DFT results

Compound & Symmetry & Functional & Remark & Result \\
\hline
In3Au2Sb & Pn-3m & DFT (r2SCAN) & - & total magnetic moment 0.00 μB/formula unit \\
Dy4SrBaO8 & Pmc2_1 & DFT (r2SCAN) & 4f moments left out & magnetic moment per formula unit 0.00 μB \\
NpSi3 & P4/mmm & DFT (LDA) & - & magnetic moment 0.00 μB/formula unit \\
FeZnLiF6 & P-31c & DFT (r2SCAN) & - & total spin moment per formula unit 0.00 μB \\
AlCo4Sc3 & I4/mmm & DFT (r2SCAN) & - & magnetic moment 0.00 μB per formula unit \\
USrNaTe3 & C2/m & DFT (PBE) & - & magnetic moment 3.0 μB per formula unit \\
MnBi2Te4 & R-3m & rSCAN & other calculations of this phase find no net moment & total magnetization per formula unit 5.00 μ_B \\
CuAgBiF8 & Cm & rev-vdW-DF2 & another spin order may be lower & magnetic moment per formula unit 1.00 μB \\
Bi7K2 & P-3m1 & DFT (r2SCAN) & - & total spin moment per formula unit 0.00 μB \\
Co2Pt2CuAl & P4mm & DFT (LDA) & another spin order may be lower & magnetic moment per formula unit 3.15 μB \\
In2AgMg2Li & Pmma & DFT (r2SCAN) & - & total spin moment 0.00 μB/formula unit \\
CrMn2SbS6 & C2/m & r²SCAN+rVV10 & the magnetic order is undecided & total spin moment 5.0 μB per formula unit \\
Ir3DySi2 & Imma & DFT (r2SCAN) & 4f moments left out & total magnetization per formula unit 0.00 μ_B \\
Al2RuBiO6 & R3 & hybrid DFT (HSE06) & another spin order may be lower & total magnetic moment per formula unit 1.0 μB \\
Ru5MnSi4 & P4/mmm & DFT (r2SCAN) & not the ground state & net magnetic moment 3.81 μB/formula unit \\
Pt8CuMn & P4/m & PBEsol+SOC & not the ground state & magnetic moment 4.37 μB per formula unit \\
Co5Nb3 & Cmmm & DFT (r2SCAN) & - & magnetic moment 4.86 μB/formula unit \\
Ti2OSe2 & I4/mmm & r²SCAN+rVV10 & - & magnetic moment per formula unit 0.00 μB \\
AuPd3Ti4 & Pm & hybrid DFT (HSE06) & another spin order may be lower & magnetic moment 3.57 μB/formula unit \\
WCa3N3 & P6_3/m & DFT (r2SCAN) & - & net moment per formula unit 0.99 μB \\
MnFe2IrO6 & Ibca & r²SCAN+U & - & magnetic moment per formula unit 4.0 μB \\
defect chalcopyrite Ga2CdTe4 & I-4 & DFT (r2SCAN) & - & total magnetic moment 0.00 μB per formula unit \\
Pt3V & P6_3/mmc & DFT (r2SCAN) & - & total magnetic moment 0.00 μB per formula unit \\
Be2Ni3Si2 & R-3m & DFT (r2SCAN) & - & net magnetic moment 0.00 μB per formula unit \\